Calculated properties

Q: What does r²SCAN give for Pd2Cu2Ag3 in No. 8 (+2% (010) biaxial strain)?
A: The maximum distance from Cu to its first-shell neighbors is 3.030 Å and the ε_zz (z normal to the (010) plane) is -3.510 %.